vacancy-ordered double perovskite cesium hexabromostannate was studied in r2SCAN, where its volume of the unit cell (Z = 4) equals 1323 Å³.
Within BLYP, Na2SO3 (sodium sulfite) (P-3) is found to have a volume of the unit cell of 169.8 Å³ and a number of atoms in the cell of 12.
Within r2SCAN+D3(BJ), TiZrSe2Te2 (P3m1) is found to have a volume of the unit cell of 158.8 Å³, a number of formula units Z of 1 and a volume per atom of 26.46 Å³.
Rh4Ti3As4 (Pm) was studied in r2SCAN, where its volume of the unit cell equals 176.8 Å³ and its number of formula units Z equals 1.
La2SbSe (Fd-3m) was studied in r2SCAN, where its volume of the unit cell (64 atoms) equals 2035 Å³.
ZrCu (P4/nmm) was studied in PET-OMat-S (machine-learned potential), where its volume of the unit cell equals 69.93 Å³, its number of formula units Z equals 2 and its volume per atom equals 17.48 Å³.
Within r2SCAN+rVV10, Rb2GeCl4 (Pnma) is found to have a volume of the unit cell of 842.5 Å³ and a number of formula units Z of 4.
Ca2GaSn (Amm2) was studied in r2SCAN, where its volume of the unit cell (24 atoms) equals 676.8 Å³.
InTlCs2Te2 (Pm) was studied in PBEsol, where its volume of the unit cell (12 atoms) equals 520.4 Å³ and its volume per atom equals 43.37 Å³.
Within PBEsol, CoTi3Si8 (Pm-3m) is found to have a volume of the unit cell of 193.3 Å³ and a number of formula units Z of 1.
Within PBEsol, KSnBr3 (potassium tin tribromide) (R3c) is found to have a volume of the unit cell (hexagonal axes) of 1081 Å³ and a number of formula units Z of 6.
Within PBEsol+D3(BJ), I3F (Cmc21) is found to have a volume of the unit cell of 516.7 Å³ and a number of atoms in the cell of 16.